{"compound": "Gd2 Ni2 O5", "space_group": "P4/mmm", "method": "HSE", "maximum absolute local magnetic moment on Gd (atomic-sphere integration) [μ_B]": 6.98, "maximum absolute local magnetic moment on Ni (atomic-sphere integration) [μ_B]": 1.50}
{"compound": "SrCaCrF7", "space_group": "Pnma", "method": "HSE", "maximum absolute local magnetic moment on Cr (atomic-sphere integration) [μ_B]": 2.40}
{"compound": "Br2 F8 K1", "space_group": "C2/m", "method": "HSE", "maximum absolute local magnetic moment on Br (atomic-sphere integration) [μ_B]": 0.14}
{"compound": "Ba2 Fe1 O5 Sc1", "space_group": "Cmc2₁", "method": "HSE", "maximum absolute local magnetic moment on Fe (atomic-sphere integration) [μ_B]": 3.70, "maximum absolute local magnetic moment on O (atomic-sphere integration) [μ_B]": 0.23}
{"compound": "Na2TcO4", "space_group": "Fd-3m", "method": "HSE", "maximum absolute local magnetic moment on Tc (atomic-sphere integration) [μ_B]": 0.45}
{"compound": "Cr1 Gd1 O4 Sr1", "space_group": "I4mm", "method": "HSE", "maximum absolute local magnetic moment on Gd (atomic-sphere integration) [μ_B]": 6.87, "maximum absolute local magnetic moment on Cr (atomic-sphere integration) [μ_B]": 2.34}
{"compound": "Cd1 Cl6 In2 Mn1", "space_group": "R-3", "method": "HSE", "maximum absolute local magnetic moment on Mn (atomic-sphere integration) [μ_B]": 4.47}
{"compound": "Ag2HfF7", "space_group": "C2/c", "method": "HSE", "maximum absolute local magnetic moment on Ag (atomic-sphere integration) [μ_B]": 0.32, "maximum absolute local magnetic moment on F (atomic-sphere integration) [μ_B]": 0.18}
{"compound": "Gd1 Ge2 Mn1 O7", "space_group": "Cmme", "method": "HSE", "maximum absolute local magnetic moment on Gd (atomic-sphere integration) [μ_B]": 6.90, "maximum absolute local magnetic moment on Mn (atomic-sphere integration) [μ_B]": 3.33}
{"compound": "samarium chromite", "space_group": "Pnma", "method": "HSE", "remark": "4f moments left out", "maximum absolute local magnetic moment on Cr (atomic-sphere integration) [μ_B]": 2.41}
{"compound": "Ba3 Mn2 O6", "space_group": "I4/mmm", "method": "HSE", "maximum absolute local magnetic moment on Mn (atomic-sphere integration) [μ_B]": 3.27, "maximum absolute local magnetic moment on O (atomic-sphere integration) [μ_B]": 0.16}
{"compound": "Cr1 Cs1 F6 Rb2", "space_group": "P-1", "method": "HSE", "maximum absolute local magnetic moment on Cr (atomic-sphere integration) [μ_B]": 2.44}